Calculated properties

| crystal | space group | theory | cell volume V (18 atoms) [Å³] |
|---|---|---|---|
| ZnVPO6 | Cm | MACE-MPA-0 (machine-learned potential) | 223.0 |